{"formula": "MoCo2Rh", "sg": "Amm2", "xc": "r2SCAN", "field gradient Vzz (Rh) [×10²¹ V/m²]": 3.16, "field gradient's asymmetry (Rh)": 0.75}
{"formula": "AlCuFeO4", "sg": "C2221", "xc": "r²SCAN+U", "field gradient Vzz (Cu) [×10²¹ V/m²]": -19.6, "field gradient's asymmetry (Cu)": 0.51, "quadrupole coupling size (Cu) [MHz]": 104, "highest NQR line (Cu) [MHz]": 54.4, "field gradient Vzz (Fe) [×10²¹ V/m²]": 5.62, "field gradient's asymmetry (Fe)": 0.20}
{"formula": "Y2NiCoO6", "sg": "R-3", "xc": "r²SCAN+U", "field gradient Vzz (Y) [×10²¹ V/m²]": 10.7, "field gradient's asymmetry (Y)": 0.00, "field gradient Vzz (Ni) [×10²¹ V/m²]": 0.104, "field gradient's asymmetry (Ni)": 0.01, "quadrupole coupling size (Ni) [MHz]": 0.406, "highest NQR line (Ni) [MHz]": 0.203}
{"formula": "Sr2Pd6SnB", "sg": "R-3m", "xc": "r2SCAN", "field gradient Vzz (Sr) [×10²¹ V/m²]": 2.05, "field gradient's asymmetry (Sr)": 0.00, "quadrupole coupling size (Sr) [MHz]": 15.1, "highest NQR line (Sr) [MHz]": 2.52, "field gradient Vzz (Pd) [×10²¹ V/m²]": -5.58, "field gradient's asymmetry (Pd)": 0.51}
{"formula": "CaCs2O12Pu3", "sg": "P-1", "xc": "r²SCAN+U", "field gradient Vzz (Cs) [×10²¹ V/m²]": -0.45, "field gradient's asymmetry (Cs)": 0.81, "quadrupole coupling size (Cs) [MHz]": 0.037, "highest NQR line (Cs) [MHz]": 0.007, "field gradient Vzz (Ca) [×10²¹ V/m²]": -1.23, "field gradient's asymmetry (Ca)": 0.84}
{"formula": "FeNiRh2", "sg": "P4/mmm", "xc": "r2SCAN", "field gradient Vzz (Rh) [×10²¹ V/m²]": -0.40, "field gradient's asymmetry (Rh)": 0.73}
{"formula": "Zr4CON2", "sg": "P2/m", "xc": "r2SCAN", "field gradient Vzz (C) [×10²¹ V/m²]": 0.34, "field gradient's asymmetry (C)": 0.54, "field gradient Vzz (O) [×10²¹ V/m²]": -0.68, "field gradient's asymmetry (O)": 0.06, "quadrupole coupling size (O) [MHz]": 0.421, "highest NQR line (O) [MHz]": 0.126}
{"formula": "AlO6PdSr2", "sg": "I4/m", "xc": "r2SCAN", "field gradient Vzz (Sr) [×10²¹ V/m²]": -1.70, "field gradient's asymmetry (Sr)": 0.00, "quadrupole coupling size (Sr) [MHz]": 12.5, "highest NQR line (Sr) [MHz]": 2.09, "field gradient Vzz (Al) [×10²¹ V/m²]": 0.36, "field gradient's asymmetry (Al)": 0.00}
{"formula": "NiNpO6Ra2", "sg": "Fm-3m", "xc": "r²SCAN+U", "field gradient Vzz (Ra) [×10²¹ V/m²]": 0.00, "field gradient Vzz (Ni) [×10²¹ V/m²]": 0.00, "field gradient Vzz (Np) [×10²¹ V/m²]": 0.00, "field gradient Vzz (O) [×10²¹ V/m²]": 4.83, "field gradient's asymmetry (O)": 0.00, "quadrupole coupling size (O) [MHz]": 2.99}
{"formula": "Pd4Th3", "sg": "R-3", "xc": "r2SCAN", "field gradient Vzz (Th) [×10²¹ V/m²]": 17.8, "field gradient's asymmetry (Th)": 0.41, "quadrupole coupling size (Th) [MHz]": 1341, "highest NQR line (Th) [MHz]": 390}
{"formula": "CsKTlSb", "sg": "Amm2", "xc": "r²SCAN+rVV10", "field gradient Vzz (Cs) [×10²¹ V/m²]": 12.5, "field gradient's asymmetry (Cs)": 0.50, "quadrupole coupling size (Cs) [MHz]": 1.04, "highest NQR line (Cs) [MHz]": 0.217, "field gradient Vzz (K) [×10²¹ V/m²]": 1.63, "field gradient's asymmetry (K)": 0.41}
{"formula": "FeK2NpO6", "sg": "Fm-3m", "xc": "r²SCAN+U", "field gradient Vzz (K) [×10²¹ V/m²]": 0.005, "field gradient's asymmetry (K)": 0.00, "quadrupole coupling size (K) [MHz]": 0.0079, "highest NQR line (K) [MHz]": 0.004, "field gradient Vzz (Fe) [×10²¹ V/m²]": -0.062, "field gradient's asymmetry (Fe)": 0.00}
{"formula": "La5PdAg4", "sg": "P4/mmm", "xc": "r2SCAN", "field gradient Vzz (Pd) [×10²¹ V/m²]": -0.67, "field gradient's asymmetry (Pd)": 0.00, "quadrupole coupling size (Pd) [MHz]": 10.7, "highest NQR line (Pd) [MHz]": 3.22}
{"formula": "CuLiNp2O2Te2", "sg": "P-4m2", "xc": "r2SCAN", "field gradient Vzz (Li) [×10²¹ V/m²]": 0.007, "field gradient's asymmetry (Li)": 0.03, "quadrupole coupling size (Li) [MHz]": 0.0063, "highest NQR line (Li) [MHz]": 0.0031, "field gradient Vzz (Cu) [×10²¹ V/m²]": -0.79, "field gradient's asymmetry (Cu)": 0.54}
{"formula": "BaCaGa2Al2", "sg": "P-3m1", "xc": "r2SCAN", "field gradient Vzz (Al) [×10²¹ V/m²]": 2.31, "field gradient's asymmetry (Al)": 0.00, "quadrupole coupling size (Al) [MHz]": 8.19, "highest NQR line (Al) [MHz]": 2.46}
{"formula": "BiO6P2", "sg": "Cmcm", "xc": "r2SCAN", "field gradient Vzz (Bi) [×10²¹ V/m²]": -155, "field gradient's asymmetry (Bi)": 0.23, "quadrupole coupling size (Bi) [MHz]": 1577, "highest NQR line (Bi) [MHz]": 262, "field gradient Vzz (P) [×10²¹ V/m²]": -7.64, "field gradient's asymmetry (P)": 0.29}
{"formula": "LaRhPdSnAs", "sg": "P4/nmm", "xc": "r2SCAN", "field gradient Vzz (As) [×10²¹ V/m²]": -7.15, "field gradient's asymmetry (As)": 0.00, "quadrupole coupling size (As) [MHz]": 53.8, "highest NQR line (As) [MHz]": 26.9}
{"formula": "Al8Sr3Y", "sg": "R3m", "xc": "r2SCAN", "field gradient Vzz (Y) [×10²¹ V/m²]": 0.45, "field gradient's asymmetry (Y)": 0.00}
{"formula": "As3SiZr2", "sg": "P-4m2", "xc": "r2SCAN", "field gradient Vzz (Zr) [×10²¹ V/m²]": -1.98, "field gradient's asymmetry (Zr)": 0.01, "quadrupole coupling size (Zr) [MHz]": 8.43, "highest NQR line (Zr) [MHz]": 2.53, "field gradient Vzz (Si) [×10²¹ V/m²]": -8.05, "field gradient's asymmetry (Si)": 0.00}
{"formula": "ordered CaCu2Sn1.5Ge0.5", "sg": "P-4m2", "xc": "r2SCAN", "field gradient Vzz (Ca) [×10²¹ V/m²]": 0.97, "field gradient's asymmetry (Ca)": 0.17, "quadrupole coupling size (Ca) [MHz]": 0.959, "highest NQR line (Ca) [MHz]": 0.205, "field gradient Vzz (Ge) [×10²¹ V/m²]": -8.44, "field gradient's asymmetry (Ge)": 0.00}
{"formula": "Cl8Pb2Pu", "sg": "C2/m", "xc": "r²SCAN+rVV10", "field gradient Vzz (Pb) [×10²¹ V/m²]": -16.2, "field gradient's asymmetry (Pb)": 0.51}
{"formula": "Au4Ba5Zn", "sg": "P4/mmm", "xc": "r2SCAN", "field gradient Vzz (Zn) [×10²¹ V/m²]": 1.23, "field gradient's asymmetry (Zn)": 0.00, "quadrupole coupling size (Zn) [MHz]": 3.63, "highest NQR line (Zn) [MHz]": 1.09}
{"formula": "InPt2RhY3Zn2", "sg": "Amm2", "xc": "r2SCAN", "field gradient Vzz (Rh) [×10²¹ V/m²]": -5.13, "field gradient Vzz (Zn) [×10²¹ V/m²]": 1.79, "field gradient's asymmetry (Zn)": 0.60, "quadrupole coupling size (Zn) [MHz]": 5.29, "highest NQR line (Zn) [MHz]": 1.50}
{"formula": "NbRhTaTi", "sg": "P4mm", "xc": "r2SCAN", "field gradient Vzz (Ti) [×10²¹ V/m²]": 0.53, "field gradient's asymmetry (Ti)": 0.00, "quadrupole coupling size (Ti) [MHz]": 3.17, "highest NQR line (Ti) [MHz]": 0.680, "field gradient Vzz (Ta) [×10²¹ V/m²]": 2.98, "field gradient's asymmetry (Ta)": 0.00}